Calculated properties

TlAlS2 (I4/mcm, No. 140); r²SCAN; unit cell volume (Z = 4): 381.8 Å³
NaCP (Pmmn); r²SCAN; unit cell volume (Z = 2): 139.0 Å³; volume per atom: 23.17 Å³